Calculated properties

r2SCAN with HSE06 band edges gives S vacancy in Zn3P2S8 (P-4n2) (site 8i at 0.03 0.24 0.37) (remark: further charges may be stable) a zero phonon line (electron capture at charge +1) of 2.76 eV, a relaxation energy (electron capture at charge +1) of 0.91 eV, a mean phonon energy (electron capture at charge +1) of 41 meV, a lower bound on the Huang Rhys factor (electron capture at charge +1) of 22.0, a classical barrier to nonradiative capture (electron capture at charge +1) of 0.94 eV and an emission peak if radiative (electron capture at charge +1) of 1.85 eV.